According to DFT-PBE, In3NPAs (space group P3m1, trigonal) has a cell volume (Z = 1) of 142.7 Å³.

According to DFT-r2SCAN, CdPd3H (space group Pm-3m, cubic) has a cell volume V (5 atoms) of 65.80 Å³.

According to DFT-PBEsol, SnInCu2Ag2 (space group I4mm, tetragonal) has a unit cell volume (12 atoms) of 211.4 Å³ and a volume per atom of 17.62 Å³.

According to PBEsol+D3, zinc-blende indium nitride has a unit cell volume of 121.8 Å³ and a number of atoms in the cell of 8.

At the DFT-PBEsol level, ordered Hf0.5Zr0.5N (space group P4/mmm, tetragonal) shows a cell volume V (4 atoms) of 46.25 Å³.

According to DFT-r2SCAN, ZnHgTe2 (space group I-42d, tetragonal) has a cell volume of 507.5 Å³, a number of formula units Z of 4 and a volume per atom of 31.72 Å³.

According to DFT-HSE06, Al2Ga3As2Sb3 (space group R3m, rhombohedral) has a volume of the conventional unit cell (hexagonal axes) of 793.7 Å³, a number of atoms in the cell of 30 and a volume per atom of 26.46 Å³.

According to PET-OMAD-S (machine-learned potential), titanium (Ti) (space group Fm-3m, cubic) has a unit cell volume (4 atoms) of 66.66 Å³ and a volume per atom of 16.67 Å³.

According to DFT-r2SCAN, Gd4K6O9 (space group P2/m, monoclinic) has a cell volume V of 342.2 Å³ and a number of atoms in the cell of 19.

According to r²SCAN+rVV10, Ba2TeS (space group R-3m, rhombohedral) has a volume of the conventional unit cell (hexagonal axes) of 450.6 Å³ and a number of formula units Z of 3.

According to MACE-MPA-0 (a learned potential that was trained on PBE), at its own relaxed structure and not DFT's, NbPt3 (space group P21/m) has a volume of the unit cell (Z = 4) of 256.3 Å³.

At the r²SCAN+rVV10 level, DyKS2 (space group R-3m, rhombohedral) shows a volume of the unit cell (hexagonal axes) of 304.3 Å³ and a number of atoms in the cell of 12.